Calculated properties

r2SCAN run on sodium indate (space group R3̄m) finished: largest principal value of the r2SCAN BTE lattice thermal conductivity tensor at 300 K = 14.12 W m-1 K-1
r2SCAN run on cesium metatitanate (space group Cmce), temperature: 300 finished: largest principal value of the r2SCAN BTE lattice thermal conductivity tensor at 300 K = 1.62 W m-1 K-1, isotropic average of the lattice thermal conductivity tensor at 300 K without isotopic disorder (phonon Boltzmann equation, r2SCAN meta-GGA) = 0.98 W m-1 K-1, τ_4ph⁻¹/τ_tot⁻¹ for heat-carrying modes (r2SCAN-BTE, T = 300 K) = 21.1 %, cutoff MFP giving half of the total lattice thermal conductivity at 300 K by the BTE with the r2SCAN meta-GGA = 3.3 nm, lattice thermal conductivity κa at 300 K from r2SCAN BTE calculations = 1.62 W m-1 K-1, b-axis lattice thermal conductivity at 300 K from the Boltzmann transport equation with r2SCAN = 0.61 W m-1 K-1
r2SCAN run on BeSnP2 (space group I-42d) finished: largest principal value of the r2SCAN BTE lattice thermal conductivity tensor at 300 K = 36.96 W m-1 K-1